Computed values

formula	space group	method	result	observed
Sn₄RhNi	P4/mmm	r²SCAN	unscreened free-carrier plasma energy ħω_p 5.29 eV; minimum Drude plasma frequency over polarization directions 4.67 eV; lowest plasmon excitation energy 14.89 eV; solar energy absorption of an opaque layer 40 %; luminous transmittance T_lum for a 10 nm thin film 18 %; spectral width of the hyperbolic regime 0.00 eV	-
ilmenite magnesium metastannate	-	r2SCANh	calculated minimum direct energy gap 4.69 eV; calculated E_g (with SOC) 4.49 eV; crystallographic density D_x 5.67 g/cc; formation energy with respect to competing phases 11 meV atom⁻¹	MgSnO3 (phase not stated): optical gap = 3.38 eV (film, direct allowed, spray-deposited from 1:1 Mg:Sn solution, annealed at 500 C, Tauc plot)